alpha″-Fe8N was studied in DFT (r2SCAN), where its unit cell volume equals 202.0 Å³, its number of atoms in the cell equals 18 and its volume per atom equals 11.22 Å³.